According to DFT-r2SCAN, NaRhSnO4 [Imma] has a calculated minimum direct band gap of 1.79 eV. According to DFT-HSE06, LiWN2H3 [No. 187] has a calculated minimum direct band gap of 2.76 eV.